Computed values

Calculations on brownmillerite (tetracalcium aluminoferrite) with HSE06 yield a calculated least direct gap of 3.32 eV.

Calculations on bismuth(III) sulfide in P-3c1, trigonal with HSE06 yield a calculated least direct gap of 1.41 eV. In experiments on Bi2S3 (Pnma), the smallest direct gap is 1.7 eV (electrodeposited film).

Calculations on Rb2O3H in Fmmm, orthorhombic with HSE06 yield a calculated least direct gap of 2.72 eV.

With HSE06, we obtain for Y3SbSe3 in I4_132, cubic a calculated least direct gap of 0.88 eV and a calculated band gap with spin-orbit coupling of 0.69 eV.